Calculated properties

* AgAsS2 (P21/c): r2SCAN+rVV10 shifted to the HSE06 gap n∞ 2.67, electronic part of the relative permittivity (εel) 7.13, n(589 nm) 2.91, Δn (long-wavelength limit) 0.322, 589 nm birefringence 0.385, threshold energy for direct absorption of 1 per micrometer 1.60 eV [observed: AgAsS2 (smithite, C2/c): refractive index 3.27 (at 589 nm, single value for biaxial crystal); AgAsS2 (trechmannite, R-3): size of the birefringence 0.05 (at 589 nm)]
* FrLiMgPo2 (No. 119): r2SCAN+rVV10 shifted to the HSE06 gap n∞ 2.40, electronic part of the relative permittivity (εel) 5.76, n(589 nm) 2.70, Δn (long-wavelength limit) 0.005, 589 nm birefringence 0.011, threshold energy for direct absorption of 1 per micrometer 2.15 eV
* C16H30N2NiO10 (No. 2): r2SCAN+rVV10 shifted to the HSE06 gap n∞ 1.63, electronic part of the relative permittivity (εel) 2.65, n(589 nm) 1.65, Δn (long-wavelength limit) 0.128, 589 nm birefringence 0.141, Abbe number 42
* C9H6Cd2Cl3N7 (No. 4): r2SCAN+rVV10 shifted to the HSE06 gap n∞ 1.82, electronic part of the relative permittivity (εel) 3.32, n(589 nm) 1.87, Δn (long-wavelength limit) 0.329, 589 nm birefringence 0.384, Abbe number 22
* Li7Sr2CuN4 (Imm2): r2SCAN shifted to the HSE06 gap n∞ 2.39, electronic part of the relative permittivity (εel) 5.70, n(589 nm) 2.56, Δn (long-wavelength limit) 0.307, 589 nm birefringence 0.150, threshold energy for direct absorption of 1 per micrometer 1.58 eV
* SrGaMoO5 (No. 15): r2SCAN+U shifted to the HSE06 gap n∞ 2.26, electronic part of the relative permittivity (εel) 5.09, n(589 nm) 1.78, Δn (long-wavelength limit) 0.418, 589 nm birefringence 1.224, threshold energy for direct absorption of 1 per micrometer 1.64 eV
* C35H33NO4S (P1): r2SCAN+rVV10 shifted to the HSE06 gap n∞ 1.74, electronic part of the relative permittivity (εel) 3.03, n(589 nm) 1.78, Δn (long-wavelength limit) 0.130, 589 nm birefringence 0.145, Abbe number 25
* Cu3(SeO3)2Cl2 (No. 12): r2SCAN+rVV10 shifted to the HSE06 gap n∞ 2.01, electronic part of the relative permittivity (εel) 4.06, n(589 nm) 2.10, Δn (long-wavelength limit) 0.320, 589 nm birefringence 0.398, Abbe number 15